{"formula": "L10 MnGa", "sg": "P4/mmm", "xc": "DFT (LDA)", "cell volume V (Z = 1) [Å³]": 24.48}
{"formula": "ThRhSb", "sg": "F-43m", "xc": "DFT (r2SCAN)", "conventional cell volume [Å³]": 301.2, "number of atoms in the cell": 12}